Simulation summary

NpBrCl₄ in P-1, No. 2 was studied in r2SCAN+rVV10, where its calculated least direct gap equals 0.81 eV and its calculated band gap with spin-orbit coupling equals 0.68 eV. Within r2SCAN, CaAl₃(BO₃)₄ in R32, No. 155 is found to have a shear modulus of 84.7 GPa, a Young's modulus of 220 GPa, a Poisson ratio of 0.30, a density of 3.25 g/cm³, a hydrostatic bulk modulus of 174 GPa and a universal anisotropy index of 0.75. Within r2SCAN, L12 Pt3In in Pm-3m (at 300 K) (remark: metallic, and in good metals electrons carry most of the heat; the lattice part leaves out scattering by electrons, so may be too high) is found to have an electronic thermal conductivity by Wiedemann Franz at 300 K of 35 W/(m K), a lattice thermal conductivity of 3.9 W/(m K), an isotopically pure lattice thermal conductivity of 3.9 W/(m K), a lattice thermal conductivity in 100 nm grains of 3.0 W/(m K), a lattice thermal diffusivity of 1.6 mm²/s, an isochoric heat capacity of 2.49 MJ/(m³ K) and a heat capacity weighted anharmonic linewidth percent of frequency of 2.9. Within r2SCAN+U+rVV10, RbVCl3 in P63/mmc (at 300 K) is found to have a lattice thermal conductivity within one 100 nm grain (a) of 0.42 W/(m K), a lattice thermal conductivity within one 100 nm grain (b) of 0.42 W/(m K) and a lattice thermal conductivity within one 100 nm grain (c) of 2.8 W/(m K). Holes in In2O3 in Pnma was studied in HSE06+SOC, where its Seebeck coefficient at 600 K (doping 1e+18 per cm³) equals 790 μV/K, its Seebeck coefficient at 600 K (doping 1e+19 per cm³) equals 592 μV/K, its Seebeck coefficient at 600 K (doping 1e+20 per cm³) equals 395 μV/K and its Seebeck coefficient at 600 K (doping 1e+21 per cm³) equals 210 μV/K. Within r2SCAN, Si₀.₉₁B₀.₀₉OxNy glass (N/(N+O) = 0.38) (remark: a learned potential made the glass) is found to have a static dielectric constant of 4.917. Ta₃SeS₈ in P2₁/m, No. 11 was studied in r2SCAN+D3, where its magnetic moment equals 0.00 μB per atom. Ni₅Si in Cmmm, No. 65 was studied in PBEsol, where its volume equals 10.4 Å³ per atom. Within r2SCAN, AuBe₁₂ in I4/mmm, No. 139 is found to have a calculated band gap with spin-orbit coupling of 0.00 eV. YIr₂AlB in Cmcm, No. 63 was studied in r2SCAN, where its permittivity at 633 nm (ε1) equals 1.9 and its permittivity at 633 nm (ε2) equals 16. Sr₂AgAl₇ in P4mm, No. 99 was studied in r2SCAN, where its reflectance (450 nm) equals 61 %, its reflectance (550 nm) equals 59 %, its reflectance (633 nm) equals 61 % and its reflectance (650 nm) equals 61 %. UI₂F in R3m, No. 160 was studied in r2SCAN+rVV10, where its hole mass (in the ab plane) equals 5.1 m_e and its hole mass (along c) equals 25 m_e.